Simulation summary

With r2SCAN meta-GGA, we obtain for A-site-ordered spinel CuInCr4Se8 a magnetic moment of 0.86 μB/atom.
Calculations on a CoFe(110) slab [Pm-3m] (film 4.0 angstroms in thickness) with DFT (PBEsol) yield a magnetic moment of 2.26 μB/atom.
With r2SCAN meta-GGA, we obtain for Ba2InRuO6 [P-3m1] a magnetic moment of 0.00 μB/atom.
Calculations on MgFe6Ga6 [Immm] with r2SCAN meta-GGA yield a magnetic moment of 0.00 μB/atom.
Calculations on NaNi2O4 [P2_1/m] with r2SCAN+U (remark: the magnetic order is undecided) yield a magnetic moment of 0.14 μB/atom.
With r2SCAN meta-GGA, we obtain for La3Ni4P4 [Immm] a magnetic moment of 0.00 μB/atom.
With r2SCAN meta-GGA, we obtain for Sr3ScTi2O9 [P-3m1] a magnetic moment of 0.07 μB/atom.
Calculations on Sc3AgIn2 [P4/mmm] with r2SCAN meta-GGA yield a magnetic moment of 0.00 μB/atom.
Calculations on Ti8MnGe2 [Immm] with r2SCAN meta-GGA yield a magnetic moment of 0.00 μB/atom.
Calculations on Sc3BeB5 [R32] with r2SCAN+rVV10 yield a magnetic moment of 0.00 μB/atom.
With r2SCAN meta-GGA, we obtain for MgSn2S4 [Fd-3m] a magnetic moment of 0.00 μB/atom.
With r2SCAN+rVV10, we obtain for K5(O2)Br3 [P4/mbm] a magnetic moment of 0.00 μB/atom.
Calculations on K2Eu(CO3)2 [R-3m] with r2SCAN meta-GGA yield a magnetic moment of 0.64 μB/atom.
With r2SCAN meta-GGA, we obtain for PuWB3 [P2_1/m] a magnetic moment of 0.00 μB/atom.
With r2SCAN meta-GGA, we obtain for Mn6AlGe [Pm-3] a magnetic moment of 0.00 μB/atom.
Calculations on EuZnAsF [P4/nmm] with r2SCAN meta-GGA yield a magnetic moment of 0.00 μB/atom.
With r2SCAN meta-GGA, we obtain for V3CrGa2C2 [P3m1] a magnetic moment of 0.00 μB/atom.
Calculations on Sr3Al5P [P-62m] with r2SCAN meta-GGA yield a magnetic moment of 0.00 μB/atom.
With r2SCAN meta-GGA, we obtain for V4Si [R-3] a magnetic moment of 0.00 μB/atom.
With r2SCAN+rVV10, we obtain for GdAg14Cd6GaSn6Te14Se14 [P1] (remark: the magnetic order is undecided) a magnetic moment of 0.12 μB/atom.
Calculations on RbMgVCl6 [C2] with r2SCAN+U+rVV10 yield a magnetic moment of 0.22 μB/atom.
With r2SCAN+rVV10, we obtain for Pt3HfS8 [P-3m1] a magnetic moment of 0.00 μB/atom.
With r2SCAN meta-GGA, we obtain for UWO5 [P222_1] a magnetic moment of 0.00 μB/atom.
With HSE06 hybrid DFT, we obtain for LuCuI4 [Pc] a magnetic moment of 0.00 μB/atom.